Calculated properties

SOGGA11-X gives CuHg2BSe2S2 (space group C2) ((1,1) superlattice) a median energy of the optical transitions of 6.771 eV. mTASK gives alpha-Ga2O3 (space group R-3c) a median energy of the optical transitions of 12.49 eV. TM predicts that α-strontium monoaluminate ((010) biaxial strain, ε = -1.5%) has a median energy of the optical transitions of 10.72 eV. DFT (PBEsol) gives MgZn5Se6 (space group R32) a median energy of the optical transitions of 4.711 eV and a hole mass (harmonic mean over directions) of 0.175 m_e. HSE06 hybrid DFT gives CdPb3SSe3 (space group Amm2) (Amm2 ordered phase) a median energy of the optical transitions of 3.385 eV. DFT (PBEsol) predicts that Ba2Ga2O5 (space group Imma) has a median energy of the optical transitions of 8.041 eV. r2SCAN meta-GGA predicts that InGa2Al5N8 (space group C222) has a median energy of the optical transitions of 8.460 eV. DFT-LDA gives Be8CoIrAl2 (space group P-4m2) (1 + 1 superlattice) a median energy of the optical transitions of 2.829 eV. r2SCAN meta-GGA predicts that PbCu3InS4 (space group Ama2) (on the lattice of BaCu3InS4) has a median energy of the optical transitions of 3.983 eV. HSE06+BSE predicts that KSrAs (space group P4/nmm) has a median energy of the optical transitions of 3.103 eV. r²SCAN+D3(BJ) predicts that elemental nitrogen (N) (space group P6_3/mmc) has a median energy of the optical transitions of 12.01 eV. LAK gives stillwellite-type lead borophosphate ((10-10) biaxial strain, ε = +2.4%) a median energy of the optical transitions of 10.59 eV.